Computed values

Task: estimate the DFT-r2SCAN result for V in the Cu matrix (T = 600 K).
Answer: Gibbs free energy of grain boundary segregation -0.330 eV, minimum segregation energy -0.405 eV and lattice volume expansion per solute atom 3.91 Å3